| Formula | Symmetry | Functional | Remark | Net magnetic moment [μB per formula unit] |
|---|---|---|---|---|
| CeTiO2S | P4/mmm | PBE | another spin order may be lower | 1.18 |